DFT results

Calculations on MgFeRh (P4/nmm, tetragonal) with r²SCAN yield a distance to the convex hull of 39 meV/atom, a cohesive energy E<sub>c</sub> of 4.22 eV/atom, a density of states at the Fermi energy of 0.32 per eV per atom, a γ<sub>bare</sub> of 2.28 mJ/(mol K²) and a crystallographic density D<sub>x</sub> of 6.75 g/cc. Calculations on Y<sub>6</sub>In<sub>2</sub>O (Fm-3m, cubic) with r²SCAN yield a distance to the convex hull of 57 meV/atom, a cohesive energy E<sub>c</sub> of 4.59 eV/atom, a density of states at the Fermi energy of 0.69 per eV per atom, a γ<sub>bare</sub> of 14.67 mJ/(mol K²) and a crystallographic density D<sub>x</sub> of 5.67 g/cc. Calculations on CaLa2MgFe (P4/mmm) with r²SCAN yield a distance to the convex hull of 224 meV/atom, a cohesive energy E<sub>c</sub> of 3.10 eV/atom, a density of states at the Fermi energy of 0.63 per eV per atom, a γ<sub>bare</sub> of 7.35 mJ/(mol K²) and a crystallographic density D<sub>x</sub> of 4.24 g/cc. With r²SCAN, we obtain for Ta<sub>2</sub>AlB (P6<sub>3</sub>/mmc, hexagonal) a distance to the convex hull of 90 meV/atom, a cohesive energy E<sub>c</sub> of 6.94 eV/atom, a density of states at the Fermi energy of 0.24 per eV per atom, a γ<sub>bare</sub> of 2.28 mJ/(mol K²), a crystallographic density D<sub>x</sub> of 11.05 g/cc and an E<sub>form</sub> (SOC) of -0.523 eV/atom. Calculations on SrNiGe (C2/m, monoclinic) with r²SCAN yield a distance to the convex hull of 5 meV/atom, a cohesive energy E<sub>c</sub> of 3.99 eV/atom, a density of states at the Fermi energy of 0.54 per eV per atom, a γ<sub>bare</sub> of 3.84 mJ/(mol K²) and a crystallographic density D<sub>x</sub> of 5.36 g/cc. With r²SCAN, we obtain for Ti<sub>3</sub>MnRu<sub>2</sub>Al<sub>3</sub> (P-62m, hexagonal) a distance to the convex hull of 128 meV/atom, a cohesive energy E<sub>c</sub> of 5.01 eV/atom, a density of states at the Fermi energy of 0.45 per eV per atom, a γ<sub>bare</sub> of 9.54 mJ/(mol K²) and a crystallographic density D<sub>x</sub> of 6.11 g/cc. Calculations on La2Co3Sn (R-3m) with r²SCAN yield a distance to the convex hull of 309 meV/atom, a cohesive energy E<sub>c</sub> of 4.29 eV/atom, a density of states at the Fermi energy of 0.72 per eV per atom, a γ<sub>bare</sub> of 10.20 mJ/(mol K²), a crystallographic density D<sub>x</sub> of 7.91 g/cc and an E<sub>form</sub> (SOC) of -0.074 eV/atom. With r²SCAN, we obtain for CoNiAs (Amm2, orthorhombic) a distance to the convex hull of 112 meV/atom, a cohesive energy E<sub>c</sub> of 4.19 eV/atom, a density of states at the Fermi energy of 0.34 per eV per atom, a γ<sub>bare</sub> of 2.37 mJ/(mol K²) and a crystallographic density D<sub>x</sub> of 8.73 g/cc. Calculations on SrPt<sub>2</sub>Ge<sub>2</sub> (I4/mmm, tetragonal) with r²SCAN yield a distance to the convex hull of 33 meV/atom, a cohesive energy E<sub>c</sub> of 5.01 eV/atom, a density of states at the Fermi energy of 0.47 per eV per atom, a γ<sub>bare</sub> of 5.50 mJ/(mol K²), a crystallographic density D<sub>x</sub> of 10.41 g/cc and an E<sub>form</sub> (SOC) of -0.802 eV/atom. With r²SCAN, we obtain for NiRhPd<sub>14</sub> (Amm2, orthorhombic) a distance to the convex hull of 34 meV/atom, a cohesive energy E<sub>c</sub> of 4.19 eV/atom, a density of states at the Fermi energy of 1.06 per eV per atom, a γ<sub>bare</sub> of 39.8 mJ/(mol K²) and a crystallographic density D<sub>x</sub> of 11.62 g/cc. Calculations on MgFe6Ga6 (Immm) with r²SCAN yield a distance to the convex hull of 0.0 meV/atom, a cohesive energy E<sub>c</sub> of 3.74 eV/atom, a density of states at the Fermi energy of 0.39 per eV per atom, a γ<sub>bare</sub> of 11.8 mJ/(mol K²) and a crystallographic density D<sub>x</sub> of 7.10 g/cc. Calculations on BaAg<sub>4</sub>Al<sub>9</sub> (I4/mcm, tetragonal) with r²SCAN yield a distance to the convex hull of 5 meV/atom, a cohesive energy E<sub>c</sub> of 3.41 eV/atom, a density of states at the Fermi energy of 0.39 per eV per atom, a γ<sub>bare</sub> of 13.0 mJ/(mol K²) and a crystallographic density D<sub>x</sub> of 5.13 g/cc. With r²SCAN, we obtain for Y<sub>6</sub>Ge<sub>2</sub>C (P2<sub>1</sub>/c, monoclinic) a distance to the convex hull of 12 meV/atom, a cohesive energy E<sub>c</sub> of 5.13 eV/atom, a density of states at the Fermi energy of 0.59 per eV per atom, a γ<sub>bare</sub> of 12.51 mJ/(mol K²) and a crystallographic density D<sub>x</sub> of 5.03 g/cc. Calculations on Zr2Mo3Co (R-3m) with r²SCAN yield a distance to the convex hull of 83 meV/atom, a cohesive energy E<sub>c</sub> of 5.59 eV/atom, a density of states at the Fermi energy of 0.80 per eV per atom, a γ<sub>bare</sub> of 11.34 mJ/(mol K²) and a crystallographic density D<sub>x</sub> of 8.51 g/cc. With r²SCAN, we obtain for HfNiAu (Cmcm, orthorhombic) a distance to the convex hull of 70 meV/atom, a cohesive energy E<sub>c</sub> of 5.31 eV/atom, a density of states at the Fermi energy of 0.32 per eV per atom, a γ<sub>bare</sub> of 2.28 mJ/(mol K²), a crystallographic density D<sub>x</sub> of 14.76 g/cc and an E<sub>form</sub> (SOC) of -0.526 eV/atom. Calculations on Ba<sub>3</sub>Y<sub>4</sub>Te<sub>8</sub> (C2/m, monoclinic) with r2SCAN+rVV10 yield a distance to the convex hull of 133 meV/atom, a cohesive energy E<sub>c</sub> of 4.66 eV/atom, a density of states at the Fermi energy of 0.32 per eV per atom, a γ<sub>bare</sub> of 11.2 mJ/(mol K²), a crystallographic density D<sub>x</sub> of 5.38 g/cc and an E<sub>form</sub> (SOC) of -1.712 eV/atom. With r²SCAN, we obtain for Ba2PdIr3O12 (R-3m) a distance to the convex hull of 35 meV/atom, a cohesive energy E<sub>c</sub> of 4.85 eV/atom, a density of states at the Fermi energy of 0.29 per eV per atom, a γ<sub>bare</sub> of 12.2 mJ/(mol K²), a crystallographic density D<sub>x</sub> of 7.79 g/cc and an E<sub>form</sub> (SOC) of -1.335 eV/atom. With r2SCAN+U, we obtain for SrLaMnO4 (I4mm) a distance to the convex hull of 1 meV/atom, a density of states at the Fermi energy of 0.14 per eV per atom, a γ<sub>bare</sub> of 2.38 mJ/(mol K²) and a crystallographic density D<sub>x</sub> of 6.07 g/cc. Calculations on Li<sub>2</sub>Ce<sub>2</sub>Ge<sub>3</sub> (Cmcm, orthorhombic) with r²SCAN yield a distance to the convex hull of 0.0 meV/atom, a cohesive energy E<sub>c</sub> of 4.00 eV/atom, a density of states at the Fermi energy of 0.32 per eV per atom, a γ<sub>bare</sub> of 5.25 mJ/(mol K²) and a crystallographic density D<sub>x</sub> of 5.79 g/cc. Calculations on CuAuSi (F-43m, cubic) with r²SCAN yield a distance to the convex hull of 73 meV/atom, a cohesive energy E<sub>c</sub> of 3.96 eV/atom, a density of states at the Fermi energy of 0.35 per eV per atom, a γ<sub>bare</sub> of 2.49 mJ/(mol K²), a crystallographic density D<sub>x</sub> of 10.11 g/cc and an E<sub>form</sub> (SOC) of 0.010 eV/atom. With r2SCAN+rVV10, we obtain for Ba<sub>5</sub>RhBi<sub>2</sub> (Pbam, orthorhombic) a distance to the convex hull of 0.0 meV/atom, a cohesive energy E<sub>c</sub> of 3.62 eV/atom, a density of states at the Fermi energy of 0.20 per eV per atom, a γ<sub>bare</sub> of 3.84 mJ/(mol K²), a crystallographic density D<sub>x</sub> of 6.33 g/cc and an E<sub>form</sub> (SOC) of -0.855 eV/atom. Calculations on Ti<sub>5</sub>Rh<sub>6</sub>In (P2/m, monoclinic) with r²SCAN yield a distance to the convex hull of 14 meV/atom, a cohesive energy E<sub>c</sub> of 5.66 eV/atom, a density of states at the Fermi energy of 0.48 per eV per atom, a γ<sub>bare</sub> of 13.6 mJ/(mol K²) and a crystallographic density D<sub>x</sub> of 8.95 g/cc. Calculations on Ba<sub>2</sub>Ag<sub>5</sub>Ga<sub>5</sub> (Amm2, orthorhombic) with r²SCAN yield a distance to the convex hull of 31 meV/atom, a cohesive energy E<sub>c</sub> of 3.02 eV/atom, a density of states at the Fermi energy of 0.33 per eV per atom, a γ<sub>bare</sub> of 9.4 mJ/(mol K²) and a crystallographic density D<sub>x</sub> of 7.30 g/cc. With r²SCAN, we obtain for ScHfAu<sub>6</sub> (Pmm2, orthorhombic) a distance to the convex hull of 4 meV/atom, a cohesive energy E<sub>c</sub> of 4.47 eV/atom, a density of states at the Fermi energy of 0.35 per eV per atom, a γ<sub>bare</sub> of 6.56 mJ/(mol K²), a crystallographic density D<sub>x</sub> of 16.25 g/cc and an E<sub>form</sub> (SOC) of -0.623 eV/atom.